Simulation summary

| crystal | symmetry | functional | result |
|---|---|---|---|
| Mn13Fe3 | Amm2, orthorhombic | r²SCAN | elastic constant (C44) 46.1 GPa; elastic constant (C55) 101 GPa; elastic constant (C66) 92.0 GPa |
| Li3YSc2S3Te3 | P31m, trigonal | GGA-PBEsol | lowest optical phonon at the zone centre (negative if imaginary) 58.59 cm⁻¹ |
| Li3ScAt6 | C2/m | r2SCAN+rVV10 | net magnetic moment 0.00 μB per atom |
| La2YAl3 | Cmmm, orthorhombic | r²SCAN | permittivity at 633 nm (ε1) -8.3; permittivity at 633 nm (ε2) 27 |